Calculated properties

CoPdNi3 [Cm]
functional: r2SCAN
magnetic moment: 0.89 μB/atom

MnNiPdO6 [P312]
functional: optB86b-vdW+U
magnetic moment: 0.33 μB/atom

IrPd2Pt9 [P4/mmm]
functional: r2SCAN
magnetic moment: 0.00 μB/atom

La3AlO6 [Cmc21]
functional: r2SCAN+rVV10
magnetic moment: 0.00 μB/atom

Ti3Mn3O [P-31m], 2 + 2 superlattice
functional: HSE06
magnetic moment: 1.44 μB/atom

Cu2RuSiSe4 [I-42m]
functional: HSE06
remark: the magnetic order is undecided
magnetic moment: 0.00 μB/atom

TiFeIrZn [F-43m]
functional: MS-B86bl
magnetic moment: 0.22 μB/atom

TlPbNpBr6 [P-31c]
functional: r2SCAN+U
magnetic moment: 0.44 μB/atom

MgNiO3 [C2/m]
functional: r2SCAN+rVV10
magnetic moment: 0.00 μB/atom

ScZrMnSi2 [C2/m]
functional: r2SCAN
magnetic moment: 0.00 μB/atom

FeAgAl2 [P4/mmm]
functional: r2SCAN
magnetic moment: 0.00 μB/atom

Ba2CaNbO6 [Fm-3m]
functional: r2SCAN
magnetic moment: 0.10 μB/atom

Fe6ZnGe [P4/mmm], -0.8% biaxial strain in the (001) plane
functional: LDA
magnetic moment: 1.68 μB/atom

Ca2Ni7 [R-3m]
functional: r2SCAN
remark: the magnetic order is undecided
magnetic moment: 0.33 μB/atom

cubic Heusler Mn3Ga, +3% biaxial strain in the (111) plane, other dimensions held
functional: r2SCAN
magnetic moment: 0.96 μB/atom
measured: Mn3Ga (cubic D0_3, Fm-3m): saturation moment per atom 0.133 μB (film, 300 K, on V-buffered MgO, possible atomic disorder)

CrRh5Pd2 [I4/mmm]
functional: r2SCAN
magnetic moment: 0.06 μB/atom

Hf6NiGa2 [P-62m]
functional: r2SCAN+rVV10
magnetic moment: 0.00 μB/atom

Ta7Ni18Pd3 [C2/m]
functional: r2SCAN
magnetic moment: 0.00 μB/atom

Al2GeS [I-42d]
functional: r2SCANh
magnetic moment: 0.00 μB/atom

BaLa2RuO7 [P21/c]
functional: r2SCAN
magnetic moment: 0.00 μB/atom

FeCo2Pt [I4/mmm]
functional: r2SCAN
magnetic moment: 1.81 μB/atom

AlCo3Pt2 [P2/m]
functional: BLYP+SOC
magnetic moment: 0.64 μB/atom

BiTe2 [P-3m1]
functional: r2SCAN+D4
magnetic moment: 0.00 μB/atom

KYbSiS4 [P21]
functional: r2SCAN
magnetic moment: 0.00 μB/atom